Computed values

learned potential, on a structure that it relaxed and DFT didn't run on half-Heusler MgCuSn(110) surface finished: MLIP adsorption energy E_ads of H at the MLIP-relaxed geometry = -0.16 eV